Formula, Symmetry, Case, Functional, Phonon thermal conductivity along the a axis [W/m-K], Phonon thermal conductivity along b [W/m-K], LTC along the c-axis [W/m-K]
Zn2SnS4, I-42m, T/K = 300, r2SCAN meta-GGA, 8.5, 8.5, 13